Compound  Space group  Method  Result
hexagonal NaCdSb  P63/mmc  HSE06 hybrid DFT  conventional cell volume (6 atoms) 173.0 Å³
rhombohedral Sr2Cu6Zn3  R-3c  r2SCAN meta-GGA  unit cell volume (hexagonal axes) 1131 Å³; number of formula units Z 6
orthorhombic K2Ag2ZrS4  C222  MACE-MPA-0 (machine-learned potential)  conventional cell volume 504.3 Å³; number of atoms in the cell 18
cubic Mo6IrAu  Pm-3  PET-OMAD-S (machine-learned potential)  volume of the unit cell 122.4 Å³; number of formula units Z 1
Sr3AgAu2  Cmmm  r2SCAN meta-GGA  unit cell volume 337.8 Å³; number of formula units Z 2
HfSnO4  P2/c  DFT (PBEsol)  volume of the conventional unit cell 144.9 Å³; number of atoms in the cell 12
cubic Mn (manganese)  Im-3m  OFR2  volume of the conventional unit cell (2 atoms) 21.86 Å³; volume per atom 10.93 Å³
tetragonal MnGa2  I4/mmm  r2SCAN meta-GGA  conventional cell volume 90.36 Å³; number of formula units Z 2